Calculated properties

| Formula | Symmetry | Theory | Result |
|---|---|---|---|
| rhombohedral SSb₂SeTe | R3m | MACE-MPA-0+D3(BJ) (machine-learned potential) | volume of the conventional unit cell (hexagonal axes) 399.3 Å³; number of formula units Z 3 |
| tetragonal Cu$_{2}$Cd$_{3}$Ge$_{2}$S$_{8}$ | #81 | r²SCAN | unit-cell volume 329.1 Å³; number of atoms in the cell 15 |
| rhombohedral MgPb$_{5}$ZnTe$_{7}$ | #160 | MACE-MPA-0 (machine-learned potential) | volume of the unit cell (hexagonal axes, 42 atoms) 1772 Å³ |
| triclinic Ga$_{6}$As$_{3}$PSb$_{2}$ | #1 | PET-OMat-S (machine-learned potential) | conventional cell volume 302.7 Å³; number of atoms in the cell 12 |
| rhombohedral CaMgTe$_{2}$ | #166 | GGA-PBEsol | cell volume V (hexagonal axes) 340.8 Å³; number of formula units Z 3 |
| tetragonal Mn$_{4}$Os | #87 | r²SCAN | volume of the conventional unit cell 138.6 Å³; number of atoms in the cell 10 |
| rhombohedral MnNi$_{2}$TiO$_{6}$ | #146 | GGA-PBEsol | conventional cell volume (hexagonal axes) 281.5 Å³; number of atoms in the cell 30 |
| orthorhombic CaCuNiTe$_{3}$ | #63 | r²SCAN | conventional cell volume (Z = 4) 568.8 Å³ |
| monoclinic Na$_{2}$TcO$_{2}$ | #12 | r²SCAN | unit cell volume (Z = 4) 270.4 Å³; volume per atom 13.52 Å³ |
| monoclinic WMoS$_{2}$Se$_{2}$ | #6 | GFN1-xTB (tight binding) | volume of the conventional unit cell (6 atoms) 107.2 Å³ |
| rhombohedral tungsten sulfoselenide | #160 | vdW-DF-cx | volume of the unit cell (hexagonal axes, Z = 3) 169.5 Å³ |
| rhombohedral K$_{2}$Pb$_{2}$O$_{3}$ | #155 | r²SCAN | volume of the conventional unit cell (hexagonal axes) 473.6 Å³; number of formula units Z 3 |